{"compound": "AlGeSe₃", "space_group": "P3̄1m", "method": "r2SCAN+rVV10", "aluminum phonon band centre [1/cm]": 243, "germanium phonon band centre [1/cm]": 213, "selenium phonon band centre [1/cm]": 148}